Simulation summary

Mg$_{2}$SnSiN$_{4}$ [I-42m] by r²SCAN => mean linear thermal expansion at 300 K 4.1 ppm/K, mean linear thermal expansion from 300 to 1000 K 5.9 ppm/K, fully quasi harmonic thermal expansion at 300 K 4.1 ppm/K, mean Gruneisen parameter at 300 K 0.85, thermal pressure at 300 K 1.9 MPa/K, zero point swelling 0.81 % of volume